Computed values

* AlCoIrZr (space group F-43m, no. 216): DFT (PBEsol) cell volume (16 atoms) 235.8 Å³, volume per atom 14.73 Å³
* antiperovskite BrK3O: WC cell volume 138.5 Å³, number of atoms in the cell 5
* MoN2W (space group P3m1, no. 156): PET-MAD-S 1.6 (machine-learned potential) cell volume 47.37 Å³, number of formula units Z 1
* La7O24Sc8Th (space group P1, no. 1): DFT (r2SCAN) cell volume 547.2 Å³, number of formula units Z 1
* wurtzite InP (space group P63mc, no. 186): PBEsol+D3 cell volume (4 atoms) 101.7 Å³, volume per atom 25.42 Å³
* Cu2SnTe3 (space group Imm2, no. 44): r²SCAN+SOC cell volume (Z = 2) 345.0 Å³
* Li3O4U (space group I4/mmm, no. 139): r²SCAN+U cell volume 167.4 Å³, number of atoms in the cell 16, volume per atom 10.46 Å³
* TaTe3 (space group Cmcm, no. 63): rev-vdW-DF2 cell volume (Z = 4) 425.0 Å³